crystal	space group	functional	result
NiMoZr₄	#216	DFT (PBE)	unit cell volume (Z = 16) 1913 Å³
GaIrV₆	#200	r2SCAN meta-GGA	unit cell volume (Z = 1) 107.3 Å³
Li₂Na₂K₄TeSe₃	#42	optB88-vdW	unit cell volume 1348 Å³; number of formula units Z 4
Sc₂SiO₅	#141	r2SCAN meta-GGA	unit cell volume 396.8 Å³; number of formula units Z 4; volume per atom 12.40 Å³
CrDyB₄	#55	DFT (PBEsol)	unit cell volume 228.2 Å³; number of formula units Z 4
Mo₂Ti₃B₄C₄	#166	DFT (PBEsol)	unit cell volume (hexagonal axes) 356.1 Å³; number of formula units Z 3
ordered Sb₂S₁.₅Te₁.₅	#12	PET-OMAD-S (machine-learned potential)	unit cell volume 557.5 Å³; number of atoms in the cell 20
V6RuPd	Pm-3	SCAN	unit cell volume (8 atoms) 106.8 Å³
Na₂RbCsBrCl₃	#8	PBEsol+D3(BJ)	unit cell volume 468.8 Å³; number of formula units Z 2
B2 AlPd	#221	PET-OMAD-S (machine-learned potential)	unit cell volume 28.15 Å³; number of formula units Z 1; volume per atom 14.08 Å³
Hf₂La₂O₇ pyrochlore	-	HSEsol	unit cell volume (Z = 8) 1219 Å³
GeRhTe₃	#148	HSE06+D3	unit cell volume (hexagonal axes, 30 atoms) 807.1 Å³